| compound | space group | method | maximum clamped Pockels coefficient r^S [pm/V] | maximum clamped electro-optic figure of merit n³r/ε (ε along the field) [pm/V] | highest clamped EO figure of merit n³r [pm/V] |
|---|---|---|---|---|---|
| tetragonal ordered Cd0.5Zn0.5Te | I-42d | at 0 K, r2SCAN | 5.70 | 11.38 | 122.3 |